Calculated properties

CsRbNaAlH6 (space group F-43m), -1% biaxial strain in the (001) plane
functional: HISS
calculated band gap: 3.80 eV

3R-WS2 (space group R3m)
functional: DFT-LDA
calculated band gap: 1.06 eV
measured: optical gap = 2.07 eV (3R)

CaLaMgTaO6 (space group Pc)
functional: HSE06 hybrid DFT
calculated band gap: 5.89 eV

K2Ce2PuSe6 (space group C2/m)
functional: HSE06 hybrid DFT
calculated band gap: 1.26 eV

CsScMnBr6 (space group P312)
functional: r2SCAN meta-GGA
calculated band gap: 2.81 eV

Rb2ZrCl2Br4 (space group C2/m), -1% [010] uniaxial strain
functional: HSE06 hybrid DFT
calculated band gap: 4.02 eV

beta-LiErO2
functional: GW (G0W0 from r²SCAN)
remark: 4f levels left out
calculated band gap: 6.62 eV

Hf2NbSe2Te4 (space group P3m1), +0.5% [11-20] uniaxial strain
functional: HSE12s
calculated band gap: 0.00 eV

AgVTe4 (space group C2/m)
functional: HSE06 hybrid DFT
calculated band gap: 0.00 eV

ordered K0.5Na0.5S (space group P-62m)
functional: r²SCAN+rVV10
calculated band gap: 1.44 eV

Hf2RuSi2 (space group C2/m)
functional: r2SCAN meta-GGA
calculated band gap: 0.00 eV

B4P2BiSb (space group P-4m2)
functional: HSE06 hybrid DFT
calculated band gap: 0.82 eV

La11Mn3C18 (space group R-3)
functional: r2SCAN meta-GGA
calculated band gap: 0.50 eV

CsAg3Se2 (space group P-3m1)
functional: r2SCAN meta-GGA
calculated band gap: 2.23 eV

TiV2Ru (space group Immm)
functional: r2SCAN meta-GGA
calculated band gap: 0.00 eV

ceria (cerium(IV) oxide)
functional: r2SCAN meta-GGA
calculated band gap: 2.20 eV
measured: band gap = 3.2 eV (bulk)

wurtzite AlN (space group P63mc), -1.6% biaxial strain in the (11-20) plane
functional: HSE06 hybrid DFT
calculated band gap: 5.76 eV
measured: unstrained AlN (P63mc): band gap = 6.1 eV (direct)

ZnCo2F6 (space group P-31m)
functional: HSE06 hybrid DFT
calculated band gap: 4.67 eV

Hf14ZrMoO32 (space group P1)
functional: r2SCAN meta-GGA
calculated band gap: 1.85 eV

Li3VS2Se2 (space group Cmm2)
functional: HSE06 hybrid DFT
calculated band gap: 2.69 eV

CrVMoO7 (space group P-1)
functional: HSE06 hybrid DFT
calculated band gap: 3.75 eV

MnSi2O6 (space group C2/c)
functional: HSE06 hybrid DFT
calculated band gap: 3.34 eV

IrAsO4 (space group I41md)
functional: HSE06 hybrid DFT
calculated band gap: 0.41 eV

Tl2FeBr2F2 (space group C2/m)
functional: HSE06 hybrid DFT
calculated band gap: 3.45 eV